Calculated properties

Crystal, Symmetry, Method, Remark, Result
LaInGa₂O₆, #15, r²SCAN, -, net moment 0.00 μB/formula unit
HgCdPI, Pmma, r²SCAN+rVV10, -, net magnetic moment 0.00 μB/formula unit
Ba₂CuPdO₄, #11, r²SCAN+rVV10, -, magnetic moment 0.00 μB per formula unit
Ti₄Fe₂CN, #164, PBE, another spin order may be lower, total spin moment 1.45 μB/formula unit
Mn₆Fe₃InGa₂, #44, r²SCAN, -, magnetic moment 0.00 μB/formula unit
YThP₂, #166, r²SCAN, -, total spin moment 0.00 μB/formula unit
GeSe, #63, r²SCAN+D4, -, total spin moment per formula unit 0.00 μB
Ga₆Bi, #166, r²SCAN, -, net moment per formula unit 0.00 μB
Cs₂AgCdCl₆, #139, r²SCAN, -, magnetic moment 0.00 μB per formula unit
NaPd₃P₆, #15, PBEsol, -, net magnetic moment 0.00 μB per formula unit
Ag₂₂Cd₁₇S₈, #115, r²SCAN+rVV10, -, net moment m per formula unit 0.00 μB
Mn₂FeAl, #123, WC, another spin order may be lower, magnetic moment per formula unit 5.52 μB
Hf₂Nb₃H, #119, r²SCAN, -, net moment per formula unit 0.00 μB
Hf₃Zr₃NiTe₂, #189, r²SCAN, -, magnetic moment per formula unit 0.00 μB
InSnI₃, #148, r²SCAN+rVV10, -, net moment per formula unit 0.00 μB
Nb₂RuCo₃, #194, r²SCAN, another spin order may be lower, magnetic moment 4.58 μB/formula unit
Fe6SbSi, P4/mmm, SOGGA11, another spin order may be lower, net moment m per formula unit 10.93 μB
CuCo₂Ni, #25, PBEsol, another spin order may be lower, total spin moment per formula unit 4.00 μB
AcCl2F, P21/m, optB86b-vdW, -, total spin moment per formula unit 0.00 μB
alpha-ZnSO₄, -, r²SCAN, -, net magnetic moment 0.00 μB per formula unit
AgTaF6, P42/mcm, r²SCAN, -, net moment m per formula unit 0.00 μB
MnAuZn₂, #119, r²SCAN, -, magnetic moment 4.00 μB per formula unit
CoCuCrS₄, #16, LDA+SOC, another spin order may be lower, magnetic moment 1.77 μB per formula unit
ZrMoRu2As2, Pmn21, PBEsol, the magnetic order is undecided, net moment 0.43 μB/formula unit